When V₃WFe₂ (space group Cmmm, orthorhombic) is calculated with r2SCAN meta-GGA, the single-crystal elastic constant C11 is 281 GPa, the single-crystal elastic constant C12 is 110 GPa, the single-crystal elastic constant C13 is 87.5 GPa, the single-crystal elastic constant C22 is 282 GPa, the single-crystal elastic constant C23 is 88.3 GPa and the single-crystal elastic constant C33 is 310 GPa.
When Ba2Au3Zn4Ge (space group P-4m2) is calculated with r2SCAN meta-GGA, the single-crystal elastic constant C11 is 92.1 GPa, the single-crystal elastic constant C12 is 41.7 GPa, the single-crystal elastic constant C13 is 56.2 GPa, the single-crystal elastic constant C33 is 87.8 GPa, the single-crystal elastic constant C44 is 18.6 GPa and the single-crystal elastic constant C66 is 8.3 GPa.
We ran r2SCAN meta-GGA on Ti₂Ni₂GaSb (space group I4̄2d, tetragonal) and found that its single-crystal elastic constant C11 is 250 GPa, its single-crystal elastic constant C12 is 90.9 GPa, its single-crystal elastic constant C13 is 89.4 GPa, its single-crystal elastic constant C33 is 246 GPa, its single-crystal elastic constant C44 is 83.8 GPa and its single-crystal elastic constant C66 is 84.5 GPa.
When TiV₂Cr (space group Immm, orthorhombic) is calculated with r2SCAN meta-GGA, the single-crystal elastic constant C44 is 65.8 GPa, the single-crystal elastic constant C55 is 49.5 GPa and the single-crystal elastic constant C66 is 51.7 GPa.
We ran r2SCAN meta-GGA on Sr₄Nb₂O₉ (space group P6₃/m, hexagonal) and found that its single-crystal elastic constant C11 is 180 GPa, its single-crystal elastic constant C12 is 88.2 GPa, its single-crystal elastic constant C13 is 57.8 GPa, its single-crystal elastic constant C33 is 114 GPa and its single-crystal elastic constant C44 is 41.3 GPa.
We ran r2SCAN meta-GGA on Y₄CO₃ (space group P2/c, monoclinic) and found that its single-crystal elastic constant C44 is 110 GPa, its single-crystal elastic constant C55 is 108 GPa, its single-crystal elastic constant C66 is 98.4 GPa, its single-crystal elastic constant C15 is -17.2 GPa, its single-crystal elastic constant C25 is 10.4 GPa and its single-crystal elastic constant C35 is -2.2 GPa.
We ran r2SCAN meta-GGA on Na₃Sc(BO₃)₂ (space group P2₁/c, monoclinic) and found that its single-crystal elastic constant C46 is 24.2 GPa.
We ran r2SCAN+rVV10 on C₁₃H₁₀BrNO₂ (space group P1̄, triclinic) and found that its single-crystal elastic constant C45 is -1.1 GPa, its single-crystal elastic constant C46 is -2.2 GPa and its single-crystal elastic constant C56 is -0.2 GPa.